First-principles data

At the r²SCAN level, Mg4Zn7Al10 [P-3] shows a heat of formation of 0.0 eV per atom.

According to r²SCAN, β-BiNbO4 has a heat of formation of -2.3 eV per atom.

At the HSE level, Sr2Cu2HfSe5 [C2/m] shows a heat of formation of -1.4 eV per atom.

At the r²SCAN+U level, V2O3F [Cmcm] shows a heat of formation of -2.7 eV per atom.

Experiment gives YbAs (Fm-3m) a formation enthalpy of -61.8 kcal/mol (NaCl structure). At the HSE06, corrected for spin-orbit coupling level, NaCl-type YbAs shows a heat of formation of -1.1 eV per atom.

At the PET-MAD-S 1.6 (machine-learned potential) level, Pt2CuAl [I4/mmm] shows a heat of formation of -0.8 eV per atom.

At the r²SCAN level, Zr6Pd7Ga16 [Fm-3m] shows a heat of formation of -0.6 eV per atom.

According to r²SCAN, PuGa3 [P63/mmc] has a heat of formation of -0.5 eV per atom.

At the r²SCAN level, EuCuGa2 [Cmcm] shows a heat of formation of -0.5 eV per atom.

At the r²SCAN+rVV10 level, ScIn3GaN5 [R3m] shows a heat of formation of -0.6 eV per atom.

According to r²SCAN, Na3Sm2TmS6 [C2/m] has a heat of formation of -2.1 eV per atom.

According to PET-MAD-S 1.6 (machine-learned potential), B19 TiPt [Pmma] has a heat of formation of -1.0 eV per atom.